Computed values

r2SCAN meta-GGA run on NiRuPt14 (Amm2), 99Ru Mössbauer spectrum finished: Ru IS vs. Ru metal = -0.36 mm/s, Mössbauer quadrupole coupling of ruthenium = -0.04 mm/s, V_zz at the Ru nucleus = -0.52 ×10²¹ V/m², quadrupole asymmetry parameter for ruthenium = 0.24
r2SCAN meta-GGA run on tetragonal Zr₃CoRu₂ (#123), 99Ru Mössbauer spectrum finished: Ru IS vs. Ru metal = -0.01 mm/s, Mössbauer quadrupole coupling of ruthenium = 0.02 mm/s, V_zz at the Ru nucleus = 0.29 ×10²¹ V/m², quadrupole asymmetry parameter for ruthenium = 0.00
r2SCAN meta-GGA run on monoclinic NaLa₂RuO₆ (#14), 99Ru Mössbauer spectrum finished: Ru IS vs. Ru metal = 0.07 mm/s, Mössbauer quadrupole coupling of ruthenium = 0.10 mm/s, V_zz at the Ru nucleus = 1.28 ×10²¹ V/m², quadrupole asymmetry parameter for ruthenium = 0.78
r2SCAN meta-GGA run on monoclinic Sr₈Fe₂Ru₂O₁₃ (#12), 99Ru Mössbauer spectrum finished: Ru IS vs. Ru metal = -0.24 mm/s, Mössbauer quadrupole coupling of ruthenium = 0.69 mm/s, V_zz at the Ru nucleus = 8.91 ×10²¹ V/m², quadrupole asymmetry parameter for ruthenium = 0.61
r2SCAN meta-GGA run on orthorhombic Y₃Mg₂Ru (#65), 99Ru Mössbauer spectrum finished: Ru IS vs. Ru metal = 0.00 mm/s, Mössbauer quadrupole coupling of ruthenium = -0.13 mm/s, V_zz at the Ru nucleus = -1.70 ×10²¹ V/m², quadrupole asymmetry parameter for ruthenium = 0.80